- CaPd2Si [Pnma]: r2SCAN electrons per atom (filled shells, Pd 4d) 9.4, band centre from the Fermi level (filled shells, Pd 4d) -3.32 eV, electrons per atom (filled shells, Si 3p) 3.2, band centre from the Fermi level (filled shells, Si 3p) -3.25 eV
- Cs2NaRh3F12 [R-3m]: r2SCAN electrons per atom (filled shells, Cs 5p) 6.0, band centre from the valence band top (filled shells, Cs 5p) -6.84 eV, electrons per atom (filled shells, Rh 4d) 7.0, band centre from the valence band top (filled shells, Rh 4d) -2.10 eV, electrons per atom (filled shells, F 2p) 5.6, band centre from the valence band top (filled shells, F 2p) -4.36 eV
- Sc4MgAg3 [Pmmm]: r2SCAN electrons per atom (filled shells, Sc 3d) 1.9, band centre from the Fermi level (filled shells, Sc 3d) -1.45 eV, electrons per atom (filled shells, Ag 4d) 9.7, band centre from the Fermi level (filled shells, Ag 4d) -5.27 eV
- Ta4C2SbP [P-6m2]: r2SCAN electrons per atom (filled shells, Ta 5d) 4.0, band centre from the Fermi level (filled shells, Ta 5d) -4.08 eV, electrons per atom (filled shells, C 2p) 3.3, band centre from the Fermi level (filled shells, C 2p) -5.33 eV, electrons per atom (filled shells, Sb 5s) 1.5, band centre from the Fermi level (filled shells, Sb 5s) -10.61 eV
- AgBi2Se4 [C2/m]: r²SCAN+rVV10 electrons per atom (filled shells, Ag 4d) 9.7, band centre from the Fermi level (filled shells, Ag 4d) -3.94 eV, electrons per atom (filled shells, Bi 6s) 1.9, band centre from the Fermi level (filled shells, Bi 6s) -10.40 eV, electrons per atom (filled shells, Bi 6p) 2.4, electrons per atom (filled shells, Se 4p) 4.5
- Na3Tl3IrO8 [R-3m]: r2SCAN electrons per atom (filled shells, O 2p) 4.9, band centre from the Fermi level (filled shells, O 2p) -3.35 eV
- MoPt3 [P4/mmm]: r2SCAN electrons per atom (filled shells, Mo 4d) 5.1, band centre from the Fermi level (filled shells, Mo 4d) -3.17 eV, electrons per atom (filled shells, Pt 5d) 8.9, band centre from the Fermi level (filled shells, Pt 5d) -3.68 eV
- ThCuIn [F-43m]: r2SCAN electrons per atom (filled shells, In 5s) 1.2, band centre from the Fermi level (filled shells, In 5s) -5.46 eV, electrons per atom (filled shells, In 5p) 2.3, band centre from the Fermi level (filled shells, In 5p) -1.69 eV
- Nb12GaSn3 [Pmmm]: r2SCAN electrons per atom (filled shells, Sn 5s) 1.2, band centre from the Fermi level (filled shells, Sn 5s) -8.36 eV, electrons per atom (filled shells, Sn 5p) 2.8, band centre from the Fermi level (filled shells, Sn 5p) -3.21 eV
- Gd(SO4)(OH) [P21/c]: r2SCAN electrons per atom (filled shells, S 3p) 1.2, band centre from the valence band top (filled shells, S 3p) -6.12 eV, electrons per atom (filled shells, O 2p) 4.9, band centre from the valence band top (filled shells, O 2p) -2.62 eV
- beta-MnNi: r2SCAN electrons per atom (filled shells, Mn 3d) 5.6, band centre from the Fermi level (filled shells, Mn 3d) -3.09 eV, electrons per atom (filled shells, Ni 3d) 8.8, band centre from the Fermi level (filled shells, Ni 3d) -2.93 eV
- palladinite (PdO): r2SCAN electrons per atom (filled shells, Pd 4d) 8.6, band centre from the Fermi level (filled shells, Pd 4d) -2.90 eV, electrons per atom (filled shells, O 2p) 4.9, band centre from the Fermi level (filled shells, O 2p) -5.60 eV